Simulation summary

r2SCAN run on Ruddlesden-Popper Sr2TiO4 (space group I4/mmm) finished: unit cell volume (14 atoms) = 190.3 Å³, volume per atom = 13.59 Å³